DFT results

HSE06 hybrid DFT gives Mg3Hg2Te5 (magnesium mercury telluride) (R3m) a theoretical smallest valence-to-conduction band gap at the same k-point of 1.183 eV and a hole effective mass mh* harmonically averaged over directions of 0.222 m₀.